DFT results

At the a learned potential, harmonic, on a structure that the potential relaxed and DFT didn't level, Hg₃Cd₈MnTe₁₂ (P1) (element: Mn) shows a ratio of the lowest phonon gap's upper edge to its lower (1 if there is no gap) by a learned potential of 1.15, a zero-point energy by a learned potential of 19.0 meV per atom, a vibrational entropy at 298 K by a learned potential of 1150 J/(mol K), a mean frequency of Mn's vibrations by a learned potential of 154 cm⁻¹ and a root-mean-square displacement of Mn along one axis at 298 K by a learned potential of 0.145 Å.
According to PET-MAD, harmonic, on a structure that the potential relaxed and DFT didn't, RuCu3Si3 (R3) has a ratio of the lowest phonon gap's upper edge to its lower (1 if there is no gap) by a learned potential of 1.1, a zero-point energy by a learned potential of 41.2 meV per atom and a vibrational entropy at 298 K by a learned potential of 192.5 J/(mol K).
According to a learned potential, harmonic, on a structure that the potential relaxed and DFT didn't, Cu2MoO5 (C2/m) has a ratio of the lowest phonon gap's upper edge to its lower (1 if there is no gap) by a learned potential of 1.16, a zero-point energy by a learned potential of 67.4 meV per atom and a vibrational entropy at 298 K by a learned potential of 176.8 J/(mol K).
At the PET-MAD, harmonic, on a structure that the potential relaxed and DFT didn't level, ZrSnSiO₆ (C2/m) shows a ratio of the lowest phonon gap's upper edge to its lower (1 if there is no gap) by a learned potential of 1.02, a zero-point energy by a learned potential of 81.4 meV per atom and a vibrational entropy at 298 K by a learned potential of 141.3 J/(mol K).